| Formula | Symmetry | Functional | Surface HSE06 ionisation potential (IP) for the lowest-energy facet [eV] | Surface electron affinity (EA) from the HSE06 hybrid functional [eV] |
|---|---|---|---|---|
| (001)-oriented orthorhombic In2(NH2)S2Cl surface | Pmmn | HSE06, as a correction to r²SCAN+rVV10 | 7.02 | 4.71 |